Computed values

r2SCAN+rVV10 predicts that Ti2CN (R-3m) has a unit cell volume (hexagonal axes, 12 atoms) of 116.9 Å³ and a volume per atom of 9.740 Å³.
HSE gives L10 RhV a unit cell volume (2 atoms) of 26.35 Å³ and a volume per atom of 13.17 Å³.
SevenNet-l3i5 (machine-learned potential) gives Fe2WB3 (Cmcm) a unit cell volume of 215.6 Å³, a number of atoms in the cell of 24 and a volume per atom of 8.983 Å³.
MS1 predicts that Cu4Nb (I4/m) has a unit cell volume of 126.5 Å³ and a number of atoms in the cell of 10.
r²SCAN gives VAg2CsSe3S (Ama2) a unit cell volume (Z = 4) of 957.8 Å³.
LDA predicts that PtRb2 (Fm-3m) has a unit cell volume of 432.2 Å³, a number of formula units Z of 4 and a volume per atom of 36.02 Å³.
r²SCAN predicts that V3Ta2B6 (Cmmm) has a unit cell volume of 209.7 Å³ and a number of atoms in the cell of 22.
HSE predicts that ThLu2BaO6 (Pmc21) has a unit cell volume of 299.8 Å³, a number of formula units Z of 2 and a volume per atom of 14.99 Å³.
Stillinger-Weber (force field) gives Zn3HgTeS3 (Cm) a unit cell volume of 374.2 Å³ and a number of atoms in the cell of 16.
GGA-PBEsol predicts that HfSnO4 (Cmmm) has a unit cell volume of 147.7 Å³ and a number of formula units Z of 2.
GGA-PBEsol gives zinc-blende MgS a unit cell volume (Z = 4) of 180.5 Å³ and a volume per atom of 22.57 Å³.
r²SCAN gives MgC2O4 (P21/c) a unit cell volume of 141.3 Å³ and a number of atoms in the cell of 14.